{"formula": "ordered AgInTe1.5S0.5(20-1)", "sg": "C2", "case": "outermost layer Ag, subsurface S, from the bulk band edges", "xc": "HSE06", "surface ionization potential (IP) [eV]": 5.7}
{"formula": "Mg3ScS4", "sg": "I4/mmm", "xc": "HSE06", "magnitude of the largest Sc magnetic moment within atomic spheres [μ_B]": 0.38}